DFT results

r2SCAN run on Pd2ZnIn (P4/mmm) finished: formation energy relative to the convex hull = 42 meV atom⁻¹, crystal binding energy relative to isolated atoms = 3.56 eV/atom, density of states at the Fermi energy = 0.36 per eV per atom, band-structure Sommerfeld coefficient γ_band = 3.40 mJ/(mol K²), crystal density = 10.34 g/cc
PBEsol+DMFT run on Fe4 Ga3 Ge1 (P4/mmm) finished: electronic specific heat coefficient = 46.392 mJ/(mol K²)